Task: estimate the r2SCAN + spin-orbit coupling result for holes in α-NaFeO2-type SrHfN2 [R-3m] (remark: The undoped crystal's own electrons and holes change the coefficient by 10 μV/K or more up to 10¹⁸ per cm³ at 600 K and up to 10¹⁹ at 900 K, and the second set's often at heavier doping and lower temperature too. Those values, of which some even have their sign reversed, hang on the gap, and on giving electrons and holes the same relaxation time. r2SCAN usually makes a gap too narrow. HSE06 gives these bands a gap of 1.13 eV).
Answer: S (900 K, doping 1e+18 cm⁻³) -102 μV/K, S (900 K, doping 1e+19 cm⁻³) 355 μV/K, S (900 K, doping 1e+20 cm⁻³) 273 μV/K and S (900 K, doping 1e+21 cm⁻³) 148 μV/K

Task: estimate the r2SCAN + spin-orbit coupling result for n-type conduction in La3SbS6 [Cmc2_1, No. 36].
Answer: S (600 K, doping 1e+18 cm⁻³) -661 μV/K and S (600 K, doping 1e+19 cm⁻³) -462 μV/K

Task: estimate the r2SCAN+rVV10 result for Sb2Po2Se [R-3m, No. 166].
Answer: ε_1 at 633 nm -1.3 and imaginary permittivity ε″ at 633 nm 63

Q: What does r2SCAN give for CuLaGe [P6_3/mmc, No. 194]?
A: The number of electrons in occupied 4s states per Ge atom is 1.4, the centroid of the occupied Ge 4s PDOS (E_F = 0) is -8.56 eV, the number of electrons in occupied 4p states per Ge atom is 3.3 and the centroid of the occupied Ge 4p PDOS (E_F = 0) is -2.20 eV.